First-principles data

r2SCAN meta-GGA run on Tb2MgGe2 (P4/mbm) finished: cell volume V = 224.5 Å³, number of formula units Z = 2
DFT (PBEsol) run on Ba2CeMoS6 (P4/mmm) finished: cell volume (Z = 1) = 251.2 Å³
PET-OMat-S (machine-learned potential) run on wurtzite AlSb (P63mc) finished: cell volume V = 120.9 Å³, number of formula units Z = 2, volume per atom = 30.23 Å³
r2SCAN meta-GGA run on CdZn4Se2Te3 (R3m) finished: volume of the conventional unit cell (hexagonal axes) = 821.8 Å³, number of atoms in the cell = 30, volume per atom = 27.39 Å³
r2SCAN+rVV10 run on Cd8SbAsP2I4 (C2) finished: conventional cell volume = 1124 Å³, number of formula units Z = 2, volume per atom = 35.12 Å³
DFT (PBEsol) run on Sc4AsS3 (I4/mmm) finished: unit cell volume (Z = 2) = 285.3 Å³
r2SCAN meta-GGA run on Sr3Ni2As3 (Cmcm) finished: conventional cell volume (Z = 4) = 736.6 Å³
DFT (PBEsol) run on SnPtCo2O4 (C2/m) finished: volume of the conventional unit cell (16 atoms) = 172.8 Å³
MACE-MPA-0 (machine-learned potential) run on Ti8Cr (I4/mmm) finished: unit cell volume (Z = 2) = 295.8 Å³
DFT (PBEsol) run on Fe2Sb2PS (Pm) finished: unit cell volume (Z = 1) = 96.19 Å³
DFT (PBEsol) run on PtAl4Si (P4/mmm) finished: unit cell volume = 104.0 Å³, number of formula units Z = 1
PET-OMAD-S (machine-learned potential) run on SiPb (I-4m2) finished: unit cell volume = 94.27 Å³, number of formula units Z = 2